DFT-PBE predicts that Na₃In in I4/mmm, tetragonal has a unit cell volume of 241.7 Å³ and a number of atoms in the cell of 8.